Simulation summary

Formula & Space group & Theory & Remark & Result \\
\hline
F$_{6}$NS$_{2}$Sb & C2/m, #12 & PET-OMat-S+D3(BJ) (machine-learned potential) & - & volume of the unit cell 336.8 Å³; number of formula units Z 2 \\
As$_{2}$In$_{2}$MoW & C2/m, #12 & PET-OMat-S (machine-learned potential) & - & volume of the unit cell 219.1 Å³; number of atoms in the cell 12; volume per atom 18.26 Å³ \\
HfO$_{40}$Sn$_{15}$Zn$_{8}$ & Cm, #8 & r2SCANh & - & volume of the unit cell 1659 Å³; number of formula units Z 2 \\
2H-AsIn & - & PET-OMAD-S+D3(BJ) (machine-learned potential) & - & volume of the unit cell (Z = 2) 109.5 Å³ \\
AlLiNi$_{2}$O$_{4}$ & I4/mmm, #139 & r2SCAN+U & - & volume of the unit cell 137.0 Å³; number of formula units Z 2 \\
B3PAsSb & P3m1 & DFT-PBEsol & - & volume of the unit cell 85.98 Å³; number of formula units Z 1 \\
lawsonite (CaAl$_{2}$Si$_{2}$O$_{7}$(OH)$_{2}$·H$_{2}$O) & Cmcm, #63 & RPBE & - & volume of the unit cell 721.2 Å³; number of atoms in the cell 76 \\
TaZn$_{2}$ & Fd$\bar{3}$m, #227 & PET-OMat-S (machine-learned potential) & - & volume of the unit cell 359.4 Å³; number of atoms in the cell 24 \\
CuTiZr & I4mm, #107 & DFT (r2SCAN) & - & volume of the unit cell (6 atoms) 103.3 Å³; volume per atom 17.21 Å³ \\
CoH$_{3}$Sn & Cmcm, #63 & DFT (LDA) & - & volume of the unit cell 188.8 Å³; number of atoms in the cell 20 \\
rock-salt FRb & - & r2SCAN, at 300 K with vibrations & - & volume of the unit cell (8 atoms) 184.6 Å³ \\
Ba$_{3}$Se & R$\bar{3}$m, #166 & PET-OMAD-S (machine-learned potential) & - & volume of the unit cell (hexagonal axes) 603.7 Å³; number of formula units Z 3; volume per atom 50.31 Å³ \\
CuO & P42/mmc & DFT (LDA) & - & volume of the unit cell 41.43 Å³; number of atoms in the cell 4 \\
Cu$_{3}$FeZr$_{2}$ & R$\bar{3}$m, #166 & optB88-vdW & doubtful & volume of the unit cell (hexagonal axes, Z = 3) 262.5 Å³ \\
NScTi & Pnma, #62 & PET-OMAD-S (machine-learned potential) & - & volume of the unit cell (12 atoms) 165.3 Å³ \\
BeSe$_{2}$Zn & I$\bar{4}$2d, #122 & DFT (r2SCAN) & - & volume of the unit cell 316.3 Å³; number of formula units Z 4; volume per atom 19.77 Å³ \\
Sb2SeSTe & Pm & DFT (LDA) & - & volume of the unit cell (10 atoms) 269.0 Å³ \\
Se$_{3}$Te$_{5}$Zn$_{8}$ & P3m1, #156 & DFT (r2SCAN) & - & volume of the unit cell 421.8 Å³; number of atoms in the cell 16 \\
Al$_{2}$As$_{4}$In$_{3}$N & R3m, #160 & hybrid DFT (HSE06) & - & volume of the unit cell (hexagonal axes) 702.8 Å³; number of formula units Z 3; volume per atom 23.43 Å³ \\
NpPtSb & F$\bar{4}$3m, #216 & r2SCAN+rVV10 & - & volume of the unit cell (12 atoms) 295.0 Å³; volume per atom 24.58 Å³ \\
RuOsAl2 & Fm-3m & DFT-PBEsol & - & volume of the unit cell (Z = 4) 212.8 Å³; volume per atom 13.30 Å³ \\
O$_{8}$Sn$_{3}$Sr$_{2}$ & C2/m, #12 & hybrid DFT (HSE06) & - & volume of the unit cell 387.0 Å³; number of atoms in the cell 26; volume per atom 14.89 Å³ \\
SrAg2Se2 & I4/mmm & DFT-PBEsol & - & volume of the unit cell 225.5 Å³; number of formula units Z 2; volume per atom 22.55 Å³ \\
Fe$_{2}$O$_{6}$PbSn & P4/mmm, #123 & DFT-PBEsol & - & volume of the unit cell 109.4 Å³; number of atoms in the cell 10 \\